Simulation summary

Formula; Space group; Theory; Remark; Result
cubic HfAgSn; F-43m, no. 216; DFT-r2SCAN; -; total moment μ_tot 0.00 μB per formula unit
cubic SrCd15O16; Im-3m, no. 229; DFT-HSE06; -; magnetic moment 0.00 μB per formula unit
tetragonal PbTiO4; P4/nbm, no. 125; r²SCAN+rVV10; -; net magnetisation per formula unit 0.00 Bohr magnetons
tetragonal SmNi2Ge2; I4/mmm, no. 139; DFT-PBE; 4f moments left out; magnetic moment 0.00 μB/formula unit
Hf3N; R-3c; r²SCAN+rVV10; -; total magnetic moment per formula unit 0.00 μB
orthorhombic Sr2AuSi3; Fmmm, no. 69; DFT-r2SCAN; -; total magnetic moment per formula unit 0.00 μB
rhombohedral EuBi(BO3)2; R-3, no. 148; r²SCAN+rVV10; the magnetic order is undecided; magnetic moment 6.0 μB per formula unit
tetragonal Ti2MoMn3; P4/mmm, no. 123; HISS; -; total spin moment 0.64 μB/formula unit
La2VAlO6; P4/mmm; DFT-PBEsol; another spin order may be lower; total moment μ_tot 2.0 μB per formula unit
cubic Mg4Se3S; P-43m, no. 215; r²SCAN+rVV10; -; magnetic moment 0.00 μB/formula unit
MgSnN2; Pna21; DFT-HSE06; -; total magnetic moment 0.00 μB/formula unit
ThCr2Si2-type LaCo2Si2; I4/mmm, no. 139; DFT-r2SCAN; -; total magnetic moment 0.00 μB/formula unit